SrYCuSe2S in Cmcm, (001) surface, ending in half a plane of SrCuS over Se by r2SCAN -> surface energy 0.64 J/m2
LiNd2RuO6 in P21/c, (11-3) surface by r2SCAN -> surface energy 1.23 J/m2
(010)-oriented monoclinic MnPdTe4 surface in No. 12, 8.0 Å slab by r2SCAN -> surface energy 0.51 J/m2
(10-10)-oriented hexagonal Zr6SiB11 surface in No. 189 by r2SCAN -> surface energy 2.79 J/m2
(102)-oriented monoclinic CsNbO2F2 surface in No. 7 by PBEsol -> surface energy 0.48 J/m2
(10-1)-oriented monoclinic K4Zn2OS3 surface in No. 8 by r2SCAN -> surface energy 0.31 J/m2
IrNiCu2 in P4mm, (110) surface, 3.7 Å film by SevenNet-l3i5 (machine-learned potential) -> surface energy 1.67 J/m2
(100)-oriented tetragonal MnCo4Ni4 surface in No. 139, 11.1 Å slab by PET-OMat-S (machine-learned potential) -> surface energy 2.44 J/m2